First-principles data

At the DFT (r2SCAN) level, CaBeF4 [I41/amd] shows a ρ of 2.89 g/cm^3, a decomposition energy ΔEd (compound minus competing phases) of -32 meV atom⁻¹ and a crystal binding energy relative to isolated atoms of 5.47 eV/atom.
At the r²SCAN+rVV10 level, WXe2Cl6 [Fm-3m] shows a ρ of 3.53 g/cm^3, a decomposition energy ΔEd (compound minus competing phases) of 25 meV atom⁻¹ and a crystal binding energy relative to isolated atoms of 2.69 eV/atom.
According to r²SCAN+rVV10, orthorhombic gallium(III) selenide has a ρ of 5.07 g/cm^3, a decomposition energy ΔEd (compound minus competing phases) of 7 meV atom⁻¹ and a crystal binding energy relative to isolated atoms of 3.52 eV/atom. Experiment gives Ga2Se3 (phase not stated) a cohesive energy of 3.37 eV per atom (heats of formation).
At the DFT (r2SCAN) level, ScW2Re2B5 [Cmcm] shows a ρ of 13.38 g/cm^3, a crystal binding energy relative to isolated atoms of 7.02 eV/atom and a total density of states (TDOS) at EF of 0.31 per eV per atom.
At the DFT (r2SCAN) level, hexagonal tungsten carbide [No. 187] shows a ρ of 15.61 g/cm^3, a decomposition energy ΔEd (compound minus competing phases) of -172 meV atom⁻¹, a crystal binding energy relative to isolated atoms of 7.97 eV/atom and a total density of states (TDOS) at EF of 0.14 per eV per atom. In experiments on it, the density is 15.8 g/cm³ (297 K, approximate) and the cohesive energy is 8.31 eV per atom (hexagonal, atomization energy from thermochemical data at 298 K).
At the r²SCAN+U level, MgV4O5 [R3m] shows a ρ of 5.15 g/cm^3.
At the DFT (r2SCAN) level, AcTcGe [P4/nmm] shows a ρ of 9.07 g/cm^3, a crystal binding energy relative to isolated atoms of 5.00 eV/atom and a total density of states (TDOS) at EF of 0.596 per eV per atom.
At the DFT (r2SCAN) level, rubidium metaarsenite (RbAsO2) [No. 57] shows a ρ of 4.01 g/cm^3, a decomposition energy ΔEd (compound minus competing phases) of -35 meV atom⁻¹ and a crystal binding energy relative to isolated atoms of 3.97 eV/atom.
According to r²SCAN+rVV10, NaAgTe [P63mc] has a ρ of 5.86 g/cm^3, a decomposition energy ΔEd (compound minus competing phases) of 15 meV atom⁻¹ and a crystal binding energy relative to isolated atoms of 2.89 eV/atom.
According to r²SCAN+rVV10, Cl3Ga5Te6 [No. 6] has a ρ of 4.39 g/cm^3, a decomposition energy ΔEd (compound minus competing phases) of 29 meV atom⁻¹ and a crystal binding energy relative to isolated atoms of 3.11 eV/atom.
At the r²SCAN+rVV10 level, chromium(III) fluoride (CrF3) [No. 167] shows a ρ of 4.01 g/cm^3, a decomposition energy ΔEd (compound minus competing phases) of -213 meV atom⁻¹ and a crystal binding energy relative to isolated atoms of 4.73 eV/atom. As measured, it has a density of 3.8 g/cm³ (rhombohedral) and a cohesive energy of 4.35 eV per atom (heats of formation).
At the r²SCAN+rVV10 level, AsSY [No. 62] shows a ρ of 5.27 g/cm^3, a decomposition energy ΔEd (compound minus competing phases) of -82 meV atom⁻¹, a crystal binding energy relative to isolated atoms of 5.33 eV/atom and a total density of states (TDOS) at EF of 0.01 per eV per atom.
At the r²SCAN+rVV10 level, GeBrF [P21/c] shows a ρ of 4.14 g/cm^3, a decomposition energy ΔEd (compound minus competing phases) of 23 meV atom⁻¹ and a crystal binding energy relative to isolated atoms of 3.51 eV/atom.
According to DFT-PBE, hexagonal bismuth phosphate [No. 152] has a ρ of 5.32 g/cm^3, a decomposition energy ΔEd (compound minus competing phases) of -79 meV atom⁻¹ and a crystal binding energy relative to isolated atoms of 5.00 eV/atom. Experimentally, it has a density of 5.534 g/cm³ (ximengite, X-ray).
At the DFT (r2SCAN) level, costibite cobalt antimony sulfide [No. 31] shows a ρ of 6.92 g/cm^3, a decomposition energy ΔEd (compound minus competing phases) of 10 meV atom⁻¹, a crystal binding energy relative to isolated atoms of 3.77 eV/atom and a total density of states (TDOS) at EF of 0.04 per eV per atom. Measurements on it find a density of 6.89 g/cm³ (costibite, calculated from cell, X-ray).
At the r²SCAN+U level, CeCs2F6Na [No. 225] shows a ρ of 4.62 g/cm^3 and a decomposition energy ΔEd (compound minus competing phases) of 3 meV atom⁻¹.
According to DFT (r2SCAN), CuLiSe [No. 129] has a ρ of 4.99 g/cm^3, a decomposition energy ΔEd (compound minus competing phases) of 80 meV atom⁻¹ and a crystal binding energy relative to isolated atoms of 3.38 eV/atom.
According to DFT (r2SCAN), C2NTa4 [No. 194] has a ρ of 14.70 g/cm^3, a decomposition energy ΔEd (compound minus competing phases) of 80 meV atom⁻¹, a crystal binding energy relative to isolated atoms of 8.22 eV/atom and a total density of states (TDOS) at EF of 0.29 per eV per atom.
At the r²SCAN+rVV10 level, molybdenum diphosphide (MoP2) [No. 36] shows a ρ of 5.96 g/cm^3, a decomposition energy ΔEd (compound minus competing phases) of -30 meV atom⁻¹, a crystal binding energy relative to isolated atoms of 4.94 eV/atom and a total density of states (TDOS) at EF of 0.17 per eV per atom.
According to DFT-PBEsol, K2Nb2Si3O12 [P213] has a ρ of 3.41 g/cm^3.
According to r²SCAN+D4, AlGaH4N2 [No. 156] has a ρ of 2.70 g/cm^3.
At the DFT-PBEsol level, Cu15Li15Mg6Sb4 [No. 166] shows a ρ of 4.49 g/cm^3 and a total density of states (TDOS) at EF of 0.25 per eV per atom.
At the r²SCAN+U level, CoLu2MoO6 [No. 11] shows a ρ of 8.67 g/cm^3 and a decomposition energy ΔEd (compound minus competing phases) of 38 meV atom⁻¹.
According to DFT (r2SCAN), CrMnB2 [Amm2] has a ρ of 6.37 g/cm^3, a decomposition energy ΔEd (compound minus competing phases) of 11 meV atom⁻¹, a crystal binding energy relative to isolated atoms of 5.21 eV/atom and a total density of states (TDOS) at EF of 0.30 per eV per atom.
At the r²SCAN+U level, I6MnTh [No. 146] shows a ρ of 4.90 g/cm^3 and a decomposition energy ΔEd (compound minus competing phases) of 2 meV atom⁻¹.
At the DFT (r2SCAN) level, CaMgMo2N4 [No. 164] shows a ρ of 6.22 g/cm^3, a decomposition energy ΔEd (compound minus competing phases) of 13 meV atom⁻¹ and a crystal binding energy relative to isolated atoms of 5.34 eV/atom.
At the r²SCAN+rVV10 level, BaGdITe2 [No. 62] shows a ρ of 5.77 g/cm^3 and a crystal binding energy relative to isolated atoms of 4.39 eV/atom.
At the DFT (r2SCAN) level, AuPtSc2 [No. 123] shows a ρ of 10.80 g/cm^3, a decomposition energy ΔEd (compound minus competing phases) of 9 meV atom⁻¹, a crystal binding energy relative to isolated atoms of 5.37 eV/atom and a total density of states (TDOS) at EF of 0.60 per eV per atom.
According to r²SCAN+rVV10, BaInS2Cl [Pmc21] has a ρ of 4.23 g/cm^3, a decomposition energy ΔEd (compound minus competing phases) of 52 meV atom⁻¹ and a crystal binding energy relative to isolated atoms of 4.26 eV/atom.
At the r²SCAN+rVV10 level, As3CsFeMo2 [No. 11] shows a ρ of 5.77 g/cm^3, a decomposition energy ΔEd (compound minus competing phases) of 102 meV atom⁻¹, a crystal binding energy relative to isolated atoms of 4.12 eV/atom and a total density of states (TDOS) at EF of 0.30 per eV per atom.
According to DFT (r2SCAN), KCu(CO3)2 [R-3] has a ρ of 3.09 g/cm^3, a decomposition energy ΔEd (compound minus competing phases) of 13 meV atom⁻¹ and a crystal binding energy relative to isolated atoms of 5.07 eV/atom.
At the DFT (r2SCAN) level, AcCu5 [No. 63] shows a ρ of 9.10 g/cm^3, a decomposition energy ΔEd (compound minus competing phases) of 44 meV atom⁻¹, a crystal binding energy relative to isolated atoms of 3.90 eV/atom and a total density of states (TDOS) at EF of 0.44 per eV per atom.